First-principles data

tetragonal Ba2Ag4AuGa3 (P-4m2, no. 115)
functional: DFT-r2SCAN
crystallographic density Dx: 7.77 g/cc

tetragonal Li2EuGeSe4 (I-42m, no. 121)
functional: DFT-r2SCAN
crystallographic density Dx: 4.85 g/cc
formation energy with respect to competing phases: -11 meV per atom
E_coh: 3.70 eV per atom